crystal  symmetry  functional  mean Bader basin volume (Mg) [Å³]  mean Bader basin volume (Ag) [Å³]
Mg2Ag5  C2/c, monoclinic  r2SCAN  6.3  22.1